First-principles data

the Sc3O4 (201) surface (Cmmm, #65) was studied in r2SCAN, where its surface energy equals 0.99 J/m². a-Sn0.47In0.4Ga0.13Ox was studied in r2SCAN+rVV10 (remark: a learned potential made the glass), where its mean Born charge (Ga) equals 3.05 e, its mean Born charge (In) equals 3.36 e, its mean Born charge (O) equals -2.10 e and its mean Born charge (Sn) equals 4.03 e. CsPrMgCd2S5 (P3m1, #156) was studied in r2SCAN, where its energy of formation equals -1.47 eV per atom. BaAu4In2 (I4/mcm, #140) was studied in r2SCAN, where its electrons per atom (filled shells, In 5p) equals 2.5 and its band centre from the Fermi level (filled shells, In 5p) equals -3.22 eV. I4/mmm In(101) on C2/m AlNbO4(001) was studied in r2SCAN+rVV10 with HSE06 band edges (remark: this method failed a lab check: a barrier's change between two metals on one substrate), where its electron barrier equals 0.36 eV and its hole barrier equals 4.76 eV. LaAgSn2Te4 (P2/m) was studied in r2SCAN+rVV10, where its mean electron mass equals 0.26 electron masses. La2AgInS5 (Cmc21) was studied in r2SCAN, where its electronic permittivity equals 7.53, its ionic permittivity equals 14.8, its refractive index equals 2.74, its birefringence equals 0.048, its reflectance below the gap equals 0.217 and its electronic polarisability equals 33.4 Å³ per formula unit. Within r2SCAN, La2Pd4Ga3Si (P-4m2) is found to have a nearest neighbours (Pd–Ga) of 2.51 Å, a nearest neighbours (Pd–Si) of 2.51 Å and a nearest neighbours (La–Ga) of 3.29 Å. Within r2SCAN, quasi-harmonic to first order, Tm2BeB3C2 (Pmc2_1, #26) is found to have a mean linear thermal expansion at 300 K by r2SCAN of 6.7 10⁻⁶/K, a mean linear thermal expansion from 300 to 1000 K by r2SCAN of 8.5 10⁻⁶/K and a mean Grüneisen parameter at 300 K by r2SCAN of 1.31. Cs3La(N3)6 (P-1, #2) was studied in r2SCAN, where its field gradient Vzz (La) equals -4.36 ×10²¹ V/m², its field gradient's asymmetry (La) equals 0.95, its quadrupole coupling size (La) equals 21.7 MHz and its highest NQR line (La) equals 4.21 MHz. Within r2SCAN+rVV10, HgZnSe2 (Pmn2_1, #31) (for T = 300 K) is found to have a lattice thermal conductivity within one 100 nm grain (a) of 1.2 W/(m K), a lattice thermal conductivity within one 100 nm grain (b) of 0.53 W/(m K) and a lattice thermal conductivity within one 100 nm grain (c) of 0.87 W/(m K). Within r2SCAN, Mg2Pd4Al3 (C2/m, #12) is found to have a unscreened plasma energy of free electrons of 6.21 eV, a least unscreened plasma energy over polarisations of 5.70 eV, a lowest plasmon of 15.17 eV, a plasmonic quality −ε1/ε2 at 633 nm of 1.3, a sunlight absorbed by an opaque piece of 30 % and a daylight through a 10 nm film of 46 %.